Computed values

crystal, symmetry, method, thermal pressure slope ∂P_th/∂T along a at room temperature [MPa/K], temperature derivative of thermal pressure in the b direction at room temperature [MPa/K], ∂P_c/∂T at constant strain at room temperature [MPa/K]
Ta7Fe6, R-3m, DFT-r2SCAN, 4.0, 4.0, 2.9
Cu4P10Sn, R3m, DFT-r2SCAN, 1.7, 1.7, 2.3
Hf2Si (dihafnium silicide), I4/mcm, DFT-r2SCAN, 2.7, 2.7, 3.7
CdZnS2, Pmc21, DFT-r2SCAN, 1.3, 1.3, 1.2
BCl2KO3Zn2, R32, DFT-r2SCAN, 0.40, 0.40, 0.90